First-principles data

orthorhombic Ga1 La1 Ni1 Zn2 (Imm2)
functional: DFT (r2SCAN)
reflectance at 450 nm: 58 %
reflectance at 550 nm: 52 %
reflectance at 633 nm: 58 %
reflectance at 650 nm: 58 %

tetragonal Rh6 Ru1 Ti1 (P4/mmm)
functional: DFT (r2SCAN)
reflectance at 450 nm: 73 %
reflectance at 550 nm: 74 %
reflectance at 633 nm: 74 %
reflectance at 650 nm: 73 %

one-dimensional long-period superstructure PdCu3 (P4/mmm)
functional: DFT (r2SCAN)
reflectance at 450 nm: 56 %
reflectance at 550 nm: 62 %
reflectance at 633 nm: 66 %
reflectance at 650 nm: 66 %

tetragonal Nb1 Sc4 Zn5 (P4/mmm)
functional: DFT (r2SCAN)
reflectance at 450 nm: 49 %
reflectance at 550 nm: 49 %
reflectance at 633 nm: 52 %
reflectance at 650 nm: 52 %

ScNiRhSi2 (I-4m2)
functional: DFT (r2SCAN)
reflectance at 450 nm: 43 %
reflectance at 550 nm: 51 %
reflectance at 633 nm: 57 %
reflectance at 650 nm: 57 %

orthorhombic Ni3 Pd1 Y4 (Pmm2)
functional: DFT (r2SCAN)
reflectance at 450 nm: 53 %
reflectance at 550 nm: 55 %
reflectance at 633 nm: 55 %
reflectance at 650 nm: 56 %

cubic Ca3 Pd4 Si4 (I-43m)
functional: DFT (r2SCAN)
reflectance at 450 nm: 41 %
reflectance at 550 nm: 54 %
reflectance at 633 nm: 55 %
reflectance at 650 nm: 55 %

CaLa2SnN (P4/mmm)
functional: r2SCAN+rVV10
reflectance at 450 nm: 43 %
reflectance at 550 nm: 38 %
reflectance at 633 nm: 37 %
reflectance at 650 nm: 36 %

tetragonal Co8 Mo1 (I4/mmm)
functional: DFT (r2SCAN)
reflectance at 450 nm: 61 %
reflectance at 550 nm: 62 %
reflectance at 633 nm: 63 %
reflectance at 650 nm: 63 %

orthorhombic Al1 Y2 (Cmcm)
functional: DFT (r2SCAN)
reflectance at 450 nm: 56 %
reflectance at 550 nm: 58 %
reflectance at 633 nm: 55 %
reflectance at 650 nm: 54 %

orthorhombic B6 Dy2 Ru1 (Pbam)
functional: DFT (r2SCAN)
reflectance at 450 nm: 45 %
reflectance at 550 nm: 48 %
reflectance at 633 nm: 47 %
reflectance at 650 nm: 47 %

monoclinic La4 P1 Sb2 Se1 (P2/m)
functional: r2SCAN+rVV10
reflectance at 450 nm: 35 %
reflectance at 550 nm: 32 %
reflectance at 633 nm: 32 %
reflectance at 650 nm: 32 %

tetragonal B1 Ir2 Rh1 Sc1 (P4/mmm)
functional: DFT (r2SCAN)
reflectance at 450 nm: 55 %
reflectance at 550 nm: 49 %
reflectance at 633 nm: 50 %
reflectance at 650 nm: 50 %

tetragonal Ir3 Mg1 Ti2 (P4/mmm)
functional: DFT (r2SCAN)
reflectance at 450 nm: 52 %
reflectance at 550 nm: 51 %
reflectance at 633 nm: 52 %
reflectance at 650 nm: 52 %

Ag8Ga6Sn (R-3)
functional: DFT (r2SCAN)
reflectance at 450 nm: 77 %
reflectance at 550 nm: 79 %
reflectance at 633 nm: 80 %
reflectance at 650 nm: 80 %

hexagonal B2 Ga1 Nb4 P1 (P-6m2)
functional: DFT (r2SCAN)
reflectance at 450 nm: 49 %
reflectance at 550 nm: 48 %
reflectance at 633 nm: 49 %
reflectance at 650 nm: 50 %

Sc2VIr5B2 (P4/mbm)
functional: DFT (r2SCAN)
reflectance at 450 nm: 51 %
reflectance at 550 nm: 54 %
reflectance at 633 nm: 54 %
reflectance at 650 nm: 53 %

Y2CuGa3 (Fmmm)
functional: DFT (r2SCAN)
reflectance at 450 nm: 41 %
reflectance at 550 nm: 42 %
reflectance at 633 nm: 54 %
reflectance at 650 nm: 55 %

cubic Ir2 N1 W3 (P4_132)
functional: DFT (r2SCAN)
reflectance at 450 nm: 60 %
reflectance at 550 nm: 60 %
reflectance at 633 nm: 60 %
reflectance at 650 nm: 59 %

Ca5YPd6 (Cmmm)
functional: DFT (r2SCAN)
reflectance at 450 nm: 44 %
reflectance at 550 nm: 66 %
reflectance at 633 nm: 72 %
reflectance at 650 nm: 74 %

monoclinic Ca1 Ir1 Mg3 (P2_1/m)
functional: DFT (r2SCAN)
reflectance at 450 nm: 59 %
reflectance at 550 nm: 62 %
reflectance at 633 nm: 66 %
reflectance at 650 nm: 66 %

monoclinic Cu2 In2 Pd3 (C2/m)
functional: DFT (r2SCAN)
reflectance at 450 nm: 46 %
reflectance at 550 nm: 57 %
reflectance at 633 nm: 65 %
reflectance at 650 nm: 67 %

ZrV2Mo (Immm)
functional: DFT (r2SCAN)
reflectance at 450 nm: 55 %
reflectance at 550 nm: 54 %
reflectance at 633 nm: 59 %
reflectance at 650 nm: 59 %

Mg2Ni3Ge2 (R3m)
functional: DFT (r2SCAN)
reflectance at 450 nm: 32 %
reflectance at 550 nm: 43 %
reflectance at 633 nm: 51 %
reflectance at 650 nm: 52 %